Computed values

Sr0.5Pb0.5Zr0.5Sn0.5O3/SrZrO3 on KTaO3(001); a dielectric-dependent hybrid+SOC (remark: this method failed a lab check: barrier for electrons); barrier height for electrons going from the first layer to the second layer: 0.636 eV
In0.5Al0.3125Ga0.1875As/In0.5625Ga0.4375As0.3125P0.6875, pseudomorphic on InP(001); HSE06+SOC; barrier height for electrons going from the first layer to the second layer: 0.00177 eV; barrier height for holes going from the first layer to the second layer: 0.0102 eV; computed bandgap of the first layer: 1.11 eV; computed bandgap of the second layer: 1.13 eV
YGa0.5Sc0.5O3/PbSn0.25Ti0.75O3 on SrTiO3(001); a dielectric-dependent hybrid+SOC (remark: this method failed a lab check: barrier for electrons); barrier height for electrons going from the first layer to the second layer: -3.251 eV
In0.8125Ga0.1875As/In0.5625Ga0.4375As0.8125Sb0.1875, pseudomorphic on In0.75Al0.25As(001); HSE06+SOC; barrier height for electrons going from the first layer to the second layer: 0.0822 eV; barrier height for holes going from the first layer to the second layer: -0.168 eV; computed bandgap of the first layer: 0.406 eV; computed bandgap of the second layer: 0.320 eV
InAs/In0.25Al0.25Ga0.5As0.3125Sb0.6875, pseudomorphic on In0.625Al0.375As(001); HSE06+SOC; barrier height for electrons going from the first layer to the second layer: 0.900 eV; barrier height for holes going from the first layer to the second layer: -0.399 eV; computed bandgap of the first layer: 0.319 eV; computed bandgap of the second layer: 0.819 eV
In0.8125Ga0.1875P/Al0.1875Ga0.8125As0.25P0.75, pseudomorphic on GaAs(110); HSE06+SOC; barrier height for electrons going from the first layer to the second layer: 0.244 eV; barrier height for holes going from the first layer to the second layer: 0.040 eV; computed bandgap of the first layer: 1.564 eV; computed bandgap of the second layer: 1.849 eV
In0.3125Al0.125Ga0.5625P0.6875Sb0.3125/GaAs0.9375P0.0625, pseudomorphic on GaAs(001); HSE06+SOC; barrier height for electrons going from the first layer to the second layer: -0.249 eV; barrier height for holes going from the first layer to the second layer: 0.254 eV; computed bandgap of the first layer: 1.35 eV; computed bandgap of the second layer: 1.35 eV
GaAs/Al0.125Ga0.875As, pseudomorphic on GaAs(001); HSE06+SOC; barrier height for electrons going from the first layer to the second layer: 0.0614 eV; barrier height for holes going from the first layer to the second layer: 0.0734 eV; computed bandgap of the first layer: 1.30 eV; computed bandgap of the second layer: 1.44 eV
Hg0.1875Cd0.8125S/Hg0.5Zn0.5Se, pseudomorphic on InP(001); HSE06+SOC; barrier height for electrons going from the first layer to the second layer: -0.207 eV; barrier height for holes going from the first layer to the second layer: -0.675 eV; computed bandgap of the first layer: 1.727 eV; computed bandgap of the second layer: 0.845 eV
GaSb/InAs, pseudomorphic on InAs(110); HSE06+SOC; barrier height for electrons going from the first layer to the second layer: -0.946 eV; barrier height for holes going from the first layer to the second layer: 0.627 eV; computed bandgap of the first layer: 0.619 eV; computed bandgap of the second layer: 0.300 eV [measured: the interface of GaSb with InAs: conduction band offset = 0.88 eV (in size), valence band offset = 0.51 eV (GaSb's edge is the higher, (100) face, derived from measured 0.150 eV band overlap, superlattice optical absorption)]
In0.1875Al0.0625Ga0.75As/In0.375Ga0.625As, pseudomorphic on GaAs(001); HSE06+SOC; barrier height for electrons going from the first layer to the second layer: -0.194 eV; barrier height for holes going from the first layer to the second layer: -0.105 eV; computed bandgap of the first layer: 1.12 eV; computed bandgap of the second layer: 0.823 eV
In0.3125Ga0.6875As0.5Sb0.5/MgS0.4375Se0.1875Te0.375, pseudomorphic on InP(110); HSE06+SOC (remark: this method failed a lab check: barrier for electrons); barrier height for electrons going from the first layer to the second layer: 0.731 eV
GaN/Al0.875Ga0.125N, pseudomorphic on AlN(0001); HSE06+SOC; barrier height for electrons going from the first layer to the second layer: 1.18 eV; computed bandgap of the first layer: 3.32 eV; computed bandgap of the second layer: 5.33 eV
La0.5Y0.5Al0.5Sc0.5O3/Ba0.5Ca0.5Sn0.25Ge0.75O3, pseudomorphic on La0.5Y0.5Al0.5Sc0.5O3(001); a dielectric-dependent hybrid+SOC (remark: this method failed a lab check: barrier for electrons); barrier height for electrons going from the first layer to the second layer: -4.023 eV
Si0.75Ge0.25/Si0.875Ge0.09375Sn0.03125, pseudomorphic on Si0.34375Ge0.65625(001); HSE06+SOC; barrier height for electrons going from the first layer to the second layer: -0.0443 eV; barrier height for holes going from the first layer to the second layer: 0.0425 eV; computed bandgap of the first layer: 0.768 eV; computed bandgap of the second layer: 0.766 eV
In0.25Al0.1875Ga0.5625As/GaAs0.75Sb0.25, pseudomorphic on GaAs(001); HSE06+SOC; barrier height for electrons going from the first layer to the second layer: 0.0627 eV; barrier height for holes going from the first layer to the second layer: -0.386 eV; computed bandgap of the first layer: 1.26 eV; computed bandgap of the second layer: 0.941 eV
GaAs0.6875P0.3125/Hg0.1875Zn0.375Mg0.4375S, pseudomorphic on GaAs(110); HSE06+SOC (remark: this method failed a lab check: barrier for electrons); barrier height for electrons going from the first layer to the second layer: -0.215 eV
In0.3125Ga0.6875Sb/In0.1875Al0.125Ga0.6875Sb, pseudomorphic on In0.25Al0.75Sb(001); HSE06+SOC; barrier height for electrons going from the first layer to the second layer: 0.143 eV; barrier height for holes going from the first layer to the second layer: 0.0372 eV; computed bandgap of the first layer: 0.255 eV; computed bandgap of the second layer: 0.436 eV
GaAs0.3125Sb0.6875/AlAs0.625Sb0.375, pseudomorphic on AlP0.375Sb0.625(001); HSE06+SOC; barrier height for electrons going from the first layer to the second layer: 0.183 eV; barrier height for holes going from the first layer to the second layer: 0.676 eV; computed bandgap of the first layer: 0.643 eV; computed bandgap of the second layer: 1.502 eV
LaAl0.5Y0.5O3/La0.5Bi0.5ScO3, pseudomorphic on LaInO3(001); a dielectric-dependent hybrid+SOC (remark: this method failed a lab check: barrier for electrons); barrier height for electrons going from the first layer to the second layer: -2.008 eV
In0.1875Ga0.8125Sb/In0.1875Al0.8125As0.5Sb0.5, pseudomorphic on GaSb(001); HSE06+SOC; barrier height for electrons going from the first layer to the second layer: 0.321 eV; barrier height for holes going from the first layer to the second layer: 0.653 eV; computed bandgap of the first layer: 0.425 eV; computed bandgap of the second layer: 1.40 eV
Al0.25Ga0.75N/In0.0625Al0.9375N, pseudomorphic on AlN(0001); HSE06+SOC; barrier height for electrons going from the first layer to the second layer: 0.659 eV; computed bandgap of the first layer: 3.856 eV; computed bandgap of the second layer: 4.974 eV
In0.9375Ga0.0625As/In0.25Ga0.75Sb on InAs(001); HSE06+SOC; barrier height for electrons going from the first layer to the second layer: 0.807 eV; barrier height for holes going from the first layer to the second layer: -0.672 eV; computed bandgap of the first layer: 0.277 eV; computed bandgap of the second layer: 0.411 eV
InAs/InAs0.75P0.25, pseudomorphic on InAs(110); HSE06+SOC; barrier height for electrons going from the first layer to the second layer: 0.071 eV; barrier height for holes going from the first layer to the second layer: 0.071 eV; computed bandgap of the first layer: 0.300 eV; computed bandgap of the second layer: 0.442 eV
In0.5625Al0.0625Ga0.375As/Al0.3125Ga0.6875As0.4375Sb0.5625 on InP(001); HSE06+SOC; barrier height for electrons going from the first layer to the second layer: 0.784 eV; barrier height for holes going from the first layer to the second layer: -0.348 eV; computed bandgap of the first layer: 0.691 eV; computed bandgap of the second layer: 1.13 eV
ZnO/Mg0.125Zn0.875O, pseudomorphic on GaN(10−10); HSE06+SOC; barrier height for electrons going from the first layer to the second layer: 0.166 eV; computed bandgap of the first layer: 2.47 eV; computed bandgap of the second layer: 2.74 eV
β-Al0.25In0.25Ga1.5O3/β-AlGaO3 on β-Al0.5Ga1.5O3(−201); a dielectric-dependent hybrid+SOC; barrier height for electrons going from the first layer to the second layer: 0.753 eV; computed bandgap of the first layer: 5.12 eV; computed bandgap of the second layer: 6.23 eV
GaAs/In0.5625Al0.25Ga0.1875P, pseudomorphic on GaAs(001); HSE06+SOC; barrier height for electrons going from the first layer to the second layer: 0.266 eV; barrier height for holes going from the first layer to the second layer: 0.579 eV; computed bandgap of the first layer: 1.304 eV; computed bandgap of the second layer: 2.149 eV
In0.75Al0.125Ga0.125As0.1875P0.8125/In0.5Al0.5As on In0.625Al0.375As(001); HSE06+SOC; barrier height for electrons going from the first layer to the second layer: 0.111 eV; barrier height for holes going from the first layer to the second layer: -0.0561 eV; computed bandgap of the first layer: 1.30 eV; computed bandgap of the second layer: 1.35 eV
In0.3125Ga0.6875N/GaN, pseudomorphic on ZnO(10−10); HSE06+SOC; barrier height for electrons going from the first layer to the second layer: 0.670 eV; computed bandgap of the first layer: 2.12 eV; computed bandgap of the second layer: 3.05 eV
In0.875Ga0.125As/In0.4375Ga0.5625As0.3125Sb0.6875, pseudomorphic on In0.875Ga0.125As(001); HSE06+SOC; barrier height for electrons going from the first layer to the second layer: 0.530 eV; barrier height for holes going from the first layer to the second layer: -0.583 eV; computed bandgap of the first layer: 0.341 eV; computed bandgap of the second layer: 0.287 eV
SrTiO3/Sr0.5Pb0.5TiO3, pseudomorphic on SrTiO3(001); a dielectric-dependent hybrid+SOC (remark: this method failed a lab check: barrier for electrons); barrier height for electrons going from the first layer to the second layer: -0.068 eV